DFT results

Crystal & Space group & Functional & Remark & Mean altermagnetic splitting in HSE06 [eV] \\
\hline
RuNaSiO5 & C2/c & a test of r2SCAN's magnetic order (no splitting calculated) & - & 0.000 \\
Mn2Ca3Si4O14 & C2/c & a test of r2SCAN+U's magnetic order (no splitting calculated) & not an altermagnet & 0.000 \\
CuBaB2O5 & C2 & a test of r2SCAN+U's magnetic order (no splitting calculated) & not an altermagnet & 0.000 \\